Q: What does r2SCAN+rVV10 give for triclinic VP2S6 (P1)?
A: The unit cell volume is 190.8 Å³, the number of formula units Z is 1 and the volume per atom is 21.20 Å³.

Q: What does PET-OMat-S (machine-learned potential) give for tetragonal Cr2As (P4/nmm)?
A: The volume of the conventional unit cell is 80.10 Å³, the number of formula units Z is 2 and the volume per atom is 13.35 Å³.

Task: estimate the r2SCAN+rVV10 result for beta-arsenic tritelluride (R-3m).
Answer: conventional cell volume (hexagonal axes) 426.6 Å³ and number of atoms in the cell 15

Q: What does PET-OMat-S+D3(BJ) (machine-learned potential) give for trigonal Mg2HgZn5S8 (P3m1)?
A: The unit cell volume is 334.0 Å³ and the number of atoms in the cell is 16.